Calculated properties

r2SCAN+rVV10 predicts that C15H6F4INO (space group P2_1, #4) has a formation energy of -0.27 eV/atom.
LDA predicts that Pd3Sb4 (space group C2/m) (at 7.5 GPa) has a calculated band gap of 0.00 eV.
HSE06 gives Cs2LiAlSb2 (space group Ibam, #72) a calculated band gap of 1.61 eV.
r2SCAN predicts that Ti2P (space group P-62m, #189) has a wavelength (dip in reflectance) of 440 nm and a reflectance (dip in reflectance) of 43 %.
r2SCAN+rVV10 with HSE06 band edges gives a Rb vacancy (V_Rb) in Cs2RbInP2 (space group Ibam, #72) (at the chemical potential limit most favorable to the defect) a formation energy with Fermi level at valence band top (charge +1) of 0.87 eV, a formation energy with Fermi level at valence band top (charge 0) of 0.82 eV and a formation energy with Fermi level at valence band top (charge -1) of 1.32 eV.
HSE06 predicts that a Ho-for-Ca substitution (Ho_Ca) in SrCa3Ge2 (space group Pmc2_1, #26) (on the 2a site, fractional coordinates 0, 0.33, 0.37) (remark: 4f levels left out) has a transition level above valence band (+1/0) of 0.82 eV and a transition level below conduction band (+1/0) of 0.00 eV.
r2SCAN+rVV10 predicts that C8H12N8O5 (space group P-1) has a hole mass (at 17° from [111]) of 6.0 m_e, a hole mass (at 10° from [1−1−1]) of 16 m_e and a hole mass (at 18° from [01−1]) of 22 m_e.
HSE06 gives the (11-20) surface of IrRhCoNi (space group R3m, #160) (slab thickness = 7.9 Å) a calculated band gap of 0.00 eV.